Computed values

Formula & Symmetry & Case & Functional & Remark & Result & lab value \\
\hline
SrZnTi2O6 & C2/c, #15 & - & r2SCAN + spin-orbit coupling & - & spin-orbit-induced spin splitting in the valence band 0.00 meV; VB spin-splitting coefficient α 0.00 eV Å; CB spin splitting 0.00 meV; coefficient α of the linear-in-k spin splitting in the conduction band 0.00 eV Å & - \\
Rb3InAs2 & Ibam, #72 & temperature: 300 & r2SCAN+rVV10 & - & r2SCAN-BTE phonon thermal conductivity at 300 K, maximised over all directions 0.87 W/(m K); direction-averaged phonon thermal conductivity of the isotopically pure crystal at 300 K from the Boltzmann transport equation with r2SCAN 0.73 W/(m K); r2SCAN BTE 4ph share of heat-carrying phonon scattering at T = 300 K 13.0 %; phonon mean-free-path at a normalised accumulated thermal conductivity of 0.5 at 300 K (Peierls–Boltzmann equation, r²SCAN) 11.3 nm; lattice thermal conductivity along the a axis at 300 K from the Boltzmann transport equation with r2SCAN 0.71 W/(m K); BTE-calculated b-direction phonon thermal conductivity κ_ph at 300 K in r2SCAN 0.62 W/(m K) & - \\
Mn(VO)2(PO4)2 & P2_1/c, #14 & - & r2SCAN+U & - & volume per atom 12 Å3/atom & - \\
cristobalite-like GeSe2 & I-42d, #122 & electrons & HSE06 + spin-orbit coupling & - & Seebeck coefficient (1e+18 cm⁻³ doping, 900 K) -659 μV/K; Seebeck coefficient (1e+19 cm⁻³ doping, 900 K) -461 μV/K; Seebeck coefficient (1e+20 cm⁻³ doping, 900 K) -270 μV/K; Seebeck coefficient (1e+21 cm⁻³ doping, 900 K) -127 μV/K & - \\
Zr5PtGa2 & I4/mcm, #140 & - & r2SCAN & - & average net Bader charge per Zr atom 1.19 e; average net Bader charge per Pt atom -2.72 e; average net Bader charge per Ga atom -1.60 e & - \\
Pd5Te8Se2 & Cm & - & r2SCAN+rVV10 & - & bulk elastic modulus 64 GPa & - \\
(011) InAl2P3 surface & Imm2, #44 & - & r2SCAN & may be polar & surface energy γ 1.2 J m-2 & - \\
K2SbO2(PO4) & Pnma & - & r2SCAN & - & average net Bader charge per K atom 0.89 e; average net Bader charge per Sb atom 3.05 e; average net Bader charge per P atom 3.84 e; average net Bader charge per O atom -1.45 e & - \\
LaLuSc2O6 & Pmc2_1, #26 & temperature: 300, mass of: Lu, mass: 138.9 & Boltzmann equation in PET-MAD, on a structure that the potential relaxed and DFT didn't, with Lu's mass set to 138.9 & - & κ_L along the highest-κ_L direction with one element's mass modified (BTE, MLIP, 300 K) 2.32 W/(m K); lowest directional κ_L at 300 K from the phonon Boltzmann transport equation using a machine-learning interatomic potential, with one element's mass modified 1.58 W/(m K); lattice thermal conductivity anisotropy ratio κ_max/κ_min at 300 K (BTE, machine-learned potential, one element's mass changed) 1.47; average isotopically pure lattice thermal conductivity at 300 K (BTE, machine-learning potential, atomic mass of one element changed) 1.90 W/(m K) & - \\
IrPTe & P21/c & at 300 K & r2SCAN & - & single-grain lattice thermal conductivity κ_l (a axis, 100 nm grain) 15 W/(m K); lattice thermal conductivity along the b axis within a single 100 nm grain 15 W/(m K); lattice thermal conductivity along the c axis within a single 100 nm grain 17 W/(m K) & - \\
Ti4TaN4 & I4/m, #87 & - & r2SCAN & - & ρ × λ (worst axis) 23.4 ×10⁻¹⁶ Ω m² & - \\
Bi4SiSe7 & P-3m1, #164 & interstitial lithium atom (Li_i) & a hydrogen-like model (on r2SCAN+rVV10's band mass) & a hydrogen-like estimate & donor transition level below the conduction band minimum 0.00 eV; deepest defect transition level, from the nearer of the VBM and CBM 0.00 eV & - \\
BaPd2SnS4 & C2, #5 & - & r2SCAN & - & mean Bader atomic volume of barium 26.9 Å³; mean Bader atomic volume of palladium 19.5 Å³; mean Bader atomic volume of tin 16.7 Å³; mean Bader atomic volume of sulfur 25.4 Å³ & - \\
K2Li2SnTe4 & Fmm2 & - & r2SCAN+rVV10 shifted to the HSE06 gap & - & refractive index extrapolated to infinite wavelength 2.49; electronic contribution to the dielectric constant 6.18; n(589 nm) 2.84; double refraction at long wavelengths 0.214; 589 nm birefringence 0.313; direct-transition absorption onset at α = 1 × 10⁴ cm⁻¹ 2.35 eV & - \\
LaNi2Ga & P6_3/mmc, #194 & - & PBEsol & - & density of states within about 0.2 eV of the Fermi energy 0.731 states/eV per atom; modulus of rigidity (Hill average) 37.19 GPa; Young's modulus (Voigt–Reuss–Hill average) 98.38 GPa; elastic stiffness c11 176.8 GPa; elastic stiffness c12 75.75 GPa; elastic stiffness c13 55.48 GPa & - \\
FeRhO2(SO4) & P2/c, #13 & - & r2SCAN+U+rVV10 & - & mass density 5.03 g cm⁻³; energy relative to the most stable decomposition products 176 meV per atom; electronic DOS g(E_F) 0.17 per eV per atom & - \\
TaZr2S5Se & P3m1, #156 & - & SevenNet-l3i5 (machine-learned potential) & doubtful: it includes the strain energy of another functional's geometry & formation enthalpy -1.2 eV/atom & - \\
V4MoCr3 & Pmmm, #47 & - & r2SCAN & - & electric field gradient (EFG) V_zz at molybdenum nuclei -2.63 ×10²¹ V/m²; η_Q(Mo) 0.72; magnitude of e²qQ/h at the Mo site 1.40 MHz; Mo NQR frequency ν_NQR (highest line) 0.387 MHz & - \\
MgSm2Y & P4mm, #99 & - & HSE06 & - & volume per atom 38 Å3/atom & - \\
Ba2In3Bi2 & C2/m & - & r2SCAN+rVV10 & - & bulk elastic modulus 30 GPa & - \\
(La0.73Y0.18Al0.09)2O3 glass & - & - & r2SCAN+rVV10 & a learned potential made the glass & ρ 5.88 g cm⁻³ & - \\
CaFeTi2O6 & P42/nmc & - & r2SCAN+U & - & rate of change of the band gap with pressure -7.1 meV/GPa; calculated bandgap volume deformation potential α_V 1.48 eV; calculated rate of change of the minimum vertical gap with the natural logarithm of volume 1.24 eV; volume dependence of the magnetic moment, ∂ln m/∂ln V 0.00; bulk modulus of elasticity 208 GPa & - \\
Fe6NiPd5 & Immm & - & r2SCAN & - & g(E_F) 0.59 per eV per atom & - \\
C8H12N2NiO4S2 & P21 & - & r2SCAN+rVV10 & - & volume per atom 10 Å3/atom & - \\
La5Si2Sb & Fmmm & - & HSE06 & doubtful: the cells may differ in a second way, such as a distortion that only some of them made, so their differences needn't come from the stated change & density of states within about 0.4 eV of the Fermi energy 0.986 states/eV per atom & - \\
MoSi2 deposited on AlGaSb2(001) & - & - & r2SCAN & - & interfacial energy γ 1.92 J m-2 & - \\
Mg2InN & R-3m, #166 & - & r2SCAN & - & unscreened free-electron (Drude) plasma energy 5.12 eV; minimum unscreened plasma energy over polarizations 1.87 eV; first (lowest) plasmon energy 5.37 eV; quasi-static Q_LSPR (−ε_1/ε_2) at 633 nm 1.8; α_s (opaque sample) 34 % & - \\
SrCaMgSbAs & Cmc2_1, #36 & - & r2SCAN + spin-orbit coupling & - & spin-orbit-induced spin splitting in the valence band 74 meV; VB spin-splitting coefficient α 0.92 eV Å; CB spin splitting 0.00 meV & - \\
C8H6O6Pb & P-1, #2 & - & HSE06 & - & calculated bandgap energy 3.8 eV & - \\
CuPt-type InGaAs2 & - & - & HSE06 & - & calculated min. direct gap 0.480 eV; median ħω of optical transitions 4.220 eV & Ga0.5In0.5As (alloy, F-43m): band gap 0.75 eV \\
Pa6BCl15 & Im-3m, #229 & - & r2SCAN+rVV10 shifted to the HSE06 gap & - & refractive index extrapolated to infinite wavelength 2.64; electronic contribution to the dielectric constant 6.98; n(589 nm) 2.13; direct-transition absorption onset at α = 1 × 10⁴ cm⁻¹ 0.83 eV; calculated blueshift of the absorption onset from the bandgap 0.07 eV; direct-transition absorption onset at α = 10 × 10⁴ cm⁻¹ 1.01 eV & - \\
orthorhombic Bi5O7I & - & - & r2SCAN+D4 & - & formation enthalpy -1.3 eV/atom & - \\